{"formula": "C18H15Br2NO2", "sg": "Pc, no. 7", "xc": "r2SCAN+rVV10", "E_f [eV atom⁻¹]": -0.10}
{"formula": "NbCo3Zn2", "sg": "P4/mmm, no. 123", "xc": "r2SCAN", "E_f [eV atom⁻¹]": 0.00}